Simulation summary

With r²SCAN+rVV10, we obtain for the KNiF$_3$(110)/cubic GaN(110) interface a separation work of 1.62 J/m2, a shortest interfacial contact distance of 1.89 angstrom and an interface dipole of -0.07 eV. With TM, we obtain for CoNiZn2 in P4/mmm a computed E$_g$ of 0.00 eV. Calculations on the I$_{\mathrm{Se}}$ defect in PdSe in P4$_2$/mbc, tetragonal (Wyckoff 16i, x = 0.11, y = 0.82, z = 0.22, growth conditions giving the defect its lowest formation energy) with r²SCAN with HSE06 band edges (remark: further charges may be stable) yield a charge-state +1 formation energy (E$_F$ at the VB maximum) of 0.59 eV and a charge-state 0 formation energy (E$_F$ at the VB maximum) of 1.49 eV. With r²SCAN, we obtain for Ag$_3$BiO$_4$ in P$\bar{4}$3n, cubic a Fermi-level density of states g(E$_F$) in the presence of SOC of 0.47 per eV per atom. Calculations on Nb3CoBi in P21/m with GGA-PBEsol (remark: without LO-TO splitting) yield a highest optical phonon frequency at Γ of 328 cm^-1. Calculations on ThNa3Br7 in #8 with r²SCAN+rVV10 yield an average Bader charge of Na of 0.88 e, an average Bader charge of Th of 2.48 e and an average Bader charge of Br of -0.73 e. With r²SCAN, we obtain for the SrCu$_6$As$_4$(1 0 3) surface in I4/mmm, tetragonal a γ$_{surf}$ of 0.59 J/m2. Calculations on CsU(AsO$_4$)$_2$ in P$\bar{3}$m1, trigonal with r²SCAN+U yield an energy above hull (E$_{hull}$) of 20 meV/atom and a ρ$_{calc}$ of 4.39 g/cm3.